tetragonal ScNpMoO6 (space group #102) was studied in r2SCAN+U, where its Np-site μ_spin magnitude (incl. SOC) equals 1.31 μB, its Mo-site μ_spin magnitude (incl. SOC) equals 1.61 μB and its net spin moment with SOC equals 3.93 μB per formula unit.
cubic TiFeIrGa (space group #216) was studied in DFT-r2SCAN, where its Fe-site μ_spin magnitude (incl. SOC) equals 0.83 μB.
Within DFT-r2SCAN, monoclinic Ti11Co4Pt9 (space group #10) is found to have a Co-site μ_spin magnitude (incl. SOC) of 0.46 μB and a net spin moment with SOC of 2.33 μB per formula unit.
Within DFT-r2SCAN, tetragonal AcFeTh2N5 (space group #140) is found to have a Fe-site μ_spin magnitude (incl. SOC) of 2.60 μB.
trigonal Ac6MnGe2S14 (space group #143) was studied in r2SCAN+rVV10, where its Mn-site μ_spin magnitude (incl. SOC) equals 4.39 μB and its net spin moment with SOC equals 5.00 μB per formula unit.
monoclinic Fe4RhIr (space group #12) was studied in DFT-r2SCAN, where its Fe-site μ_spin magnitude (incl. SOC) equals 3.13 μB, its Rh-site μ_spin magnitude (incl. SOC) equals 1.06 μB, its Ir-site μ_spin magnitude (incl. SOC) equals 0.85 μB and its net spin moment with SOC equals 13.95 μB per formula unit.
Within DFT-r2SCAN, tetragonal Sc2InSn (space group #123) is found to have a Sc-site μ_spin magnitude (incl. SOC) of 0.50 μB.
cubic Ti3VIr (space group #221) was studied in DFT-r2SCAN, where its V-site μ_spin magnitude (incl. SOC) equals 1.89 μB and its net spin moment with SOC equals 1.30 μB per formula unit.
monoclinic NaUBr4 (space group #12) was studied in r2SCAN+rVV10, where its U-site μ_spin magnitude (incl. SOC) equals 2.64 μB and its net spin moment with SOC equals 2.90 μB per formula unit.
Cu2MnTe2 (space group F-43m) was studied in DFT-r2SCAN, where its Mn-site μ_spin magnitude (incl. SOC) equals 4.25 μB.
Ti2TaZn (space group P4/mmm) was studied in DFT-r2SCAN, where its Ti-site μ_spin magnitude (incl. SOC) equals 0.64 μB and its net spin moment with SOC equals 1.48 μB per formula unit.
Within r2SCAN+U, orthorhombic TlZnVF6 (space group #74) is found to have a V-site μ_spin magnitude (incl. SOC) of 1.52 μB.